When a neutral S vacancy (site 3 of 4) in HgZn2S3 (Pmm2) (48-atom cell) is calculated with r2SCAN+SOC, the calculated maximum gap around the Fermi energy is 1.805 eV and the calculated energy gap between occupied and unoccupied states is 1.805 eV.
When Al substituting for Ti in ilmenite NiTiO3 (R-3) (1 in 8) is calculated with sX-LDA (remark: not the ground state), the calculated maximum gap around the Fermi energy is 4.292 eV, the calculated energy gap between occupied and unoccupied states is 0.028 eV, the total spin magnetic moment of the cell is 15 μ_B and the largest local spin magnetic moment μ_spin is 1.808 μ_B.
We ran PBE0-1/3 on ScInGaN3 (Cc, monoclinic) and found that its calculated maximum gap around the Fermi energy is 4.705 eV and its calculated energy gap between occupied and unoccupied states is 4.705 eV.
When In4Al3P3As4 (Cm, monoclinic) is calculated with r2SCAN+rVV10, the calculated maximum gap around the Fermi energy is 0.923 eV and the calculated energy gap between occupied and unoccupied states is 0.923 eV.
We ran TPSSh on substitutional Sn on the Ti site (SnTi) in geikielite (magnesium titanate) (1 of 8 replaced) and found that its calculated maximum gap around the Fermi energy is 4.720 eV and its calculated energy gap between occupied and unoccupied states is 4.720 eV. As measured, undoped MgTiO3 (geikielite, R-3) has a band gap of 3.7 eV.
We ran HSE06 on Br substituting for S (site 1 of 2) in Ag2Ga2S3Te (C2) (1 in 12) and found that its calculated maximum gap around the Fermi energy is 1.568 eV and its calculated energy gap between occupied and unoccupied states is 0.000 eV.
We ran HSE06 on Cd substituting for Zn (site 1 of 3) in Cu6Zn3Sn3S8Se4 (Cm) (1 in 6) and found that its calculated maximum gap around the Fermi energy is 1.015 eV and its calculated energy gap between occupied and unoccupied states is 1.015 eV.
When GaAl6P4As3 (R3m, rhombohedral) is calculated with HSE06, the calculated maximum gap around the Fermi energy is 2.034 eV and the calculated energy gap between occupied and unoccupied states is 2.034 eV.
We ran HSE06 on Li3RhH4 (Cmcm, orthorhombic) and found that its calculated maximum gap around the Fermi energy is 1.058 eV and its calculated energy gap between occupied and unoccupied states is 1.058 eV.
When a neutral K vacancy (VK) (site 2 of 2) in ferroelectric alpha-potassium tetrabromozincate (P2_1, monoclinic) (28-atom supercell) is calculated with PBEsol, the calculated maximum gap around the Fermi energy is 3.822 eV and the calculated energy gap between occupied and unoccupied states is 0.000 eV.
We ran HSE06 on substitutional Se on the Ag site (SeAg) (5-fold site) in Ag6SiSO8 (I4_1/amd, tetragonal) (1 of 12 replaced) (remark: doubtful) and found that its calculated maximum gap around the Fermi energy is 1.070 eV.
We ran mBJ on Hf substituting for Mg in MgCN2 (R-3m) (1 in 16) and found that its calculated maximum gap around the Fermi energy is 4.363 eV and its calculated energy gap between occupied and unoccupied states is 0.000 eV.